- ScMo (P4/nmm): GGA-PBEsol unit cell volume 75.60 Å³, number of atoms in the cell 4, volume per atom 18.90 Å³
- YAgO2 (P63/mmc): MS-PBEl conventional cell volume (Z = 2) 134.2 Å³
- NbTi2Ru3 (P4/mmm): r²SCAN unit-cell volume (6 atoms) 89.04 Å³, volume per atom 14.84 Å³
- Nb6C3N2 (C2/m): vdW-DF2 unit cell volume 280.0 Å³, number of formula units Z 2